We ran DFT-r2SCAN on LuRu in #221 and found that its reflection dip wavelength λ_dip is 390 nm and its R_min at the reflectivity dip is 34 %.
When NbFe4Co in F-43m is calculated with DFT-r2SCAN, the reflection dip wavelength λ_dip is 460 nm and the R_min at the reflectivity dip is 51 %.
When ScFe3Ge2 in #191 is calculated with DFT-r2SCAN, the reflection dip wavelength λ_dip is 400 nm and the R_min at the reflectivity dip is 43 %.
When La3Ir2In3 in #189 is calculated with DFT-r2SCAN, the reflection dip wavelength λ_dip is 440 nm and the R_min at the reflectivity dip is 45 %.